## Pd-Pt compound Pd$_2$Pt$_3$ (I4/mmm)
r2SCAN meta-GGA results
plasma frequency: 7.04 eV
root-mean-square Fermi velocity: 4.32 ×10⁵ m/s
ρ$_0$ × λ: 5.24 ×10⁻¹⁶ Ω m²
ħω_p,min: 6.65 eV
maximum plasma energy ħω_p: 7.22 eV
ρ × λ (best axis): 4.95 ×10⁻¹⁶ Ω m²

## NiSbF (Pmmn)
r2SCAN meta-GGA results
plasma frequency: 4.84 eV
root-mean-square Fermi velocity: 5.79 ×10⁵ m/s
ρ$_0$ × λ: 13.2 ×10⁻¹⁶ Ω m²
ħω_p,min: 2.97 eV
maximum plasma energy ħω_p: 5.56 eV
ρ × λ (best axis): 10.5 ×10⁻¹⁶ Ω m²

## V-W-Al compound V$_3$W$_3$Al$_2$ (Pmm2)
r2SCAN meta-GGA results
plasma frequency: 2.93 eV
root-mean-square Fermi velocity: 2.41 ×10⁵ m/s
ρ$_0$ × λ: 15.0 ×10⁻¹⁶ Ω m²
ħω_p,min: 2.64 eV
maximum plasma energy ħω_p: 3.32 eV
ρ × λ (best axis): 12.3 ×10⁻¹⁶ Ω m²

## Mg-Ni-Al compound Mg$_2$Ni$_3$Al (R-3m)
r2SCAN meta-GGA results
plasma frequency: 3.94 eV
root-mean-square Fermi velocity: 4.85 ×10⁵ m/s
ρ$_0$ × λ: 15.8 ×10⁻¹⁶ Ω m²
ħω_p,min: 3.36 eV
maximum plasma energy ħω_p: 4.89 eV
ρ × λ (best axis): 10.5 ×10⁻¹⁶ Ω m²